Calculated properties

* Ca$_4$P$_2$Te (space group I$\bar{4}$2d), CB electrons: r²SCAN + SOC thermopower at 900 K for a doping level of 1e+18 cm⁻³ -828 uV/K, thermopower at 900 K for a doping level of 1e+19 cm⁻³ -629 uV/K, thermopower at 900 K for a doping level of 1e+20 cm⁻³ -431 uV/K, thermopower at 900 K for a doping level of 1e+21 cm⁻³ -236 uV/K
* ordered Hg$_{0.5}$Zn$_{0.5}$Te (space group Cm), CB electrons: HSE06 + SOC (S²σ/τ)_max at T = 300 K 0.96 ×10¹⁰ W/(m K² s), (S²σ/τ)_max at T = 600 K 2.6 ×10¹⁰ W/(m K² s), (S²σ/τ)_max at T = 900 K 5.0 ×10¹⁰ W/(m K² s)
* intermetallic CoRh$_5$Al$_6$ (space group Immm): DFT-r2SCAN formation energy from the elements -1.05 eV/atom
* LaScTeO$_6$ (space group P$\bar{3}$1c), 600 K: DFT-r2SCAN κ$_{ph}$ 3.0 W/m-K, lattice contribution to thermal conductivity in the isotopically pure limit 3.0 W/m-K, phonon thermal conductivity for a grain size of 100 nm 2.6 W/m-K, lattice thermal diffusivity 1.1 mm²/s, isochoric heat capacity per unit volume 2.71 MJ/(m³ K), heat-capacity-weighted relative anharmonic linewidth (% of phonon frequency) 3.0
* calcium tantalum vanadium oxide (Ca$_2$TaVO$_6$) (space group P2$_1$/c): r²SCAN+U magnetic moment 0.00 μB/atom
* CsCl-type TlBr (space group Pm-3m): HSE06, corrected for spin-orbit coupling formation energy from the elements -0.81 eV/atom; vs experimental value: formation enthalpy -41.2 kcal/mol (298 K)
* CaFe2Si4O12 (space group C2): r²SCAN+U formation energy from the elements -2.80 eV/atom
* Cs$_2$Zr(AsO$_4$)$_2$ (space group P$\bar{3}$): DFT-HSE06 theoretical smallest valence-to-conduction band separation at the same k-point 6.10 eV, theoretical fundamental gap including spin–orbit effects 6.09 eV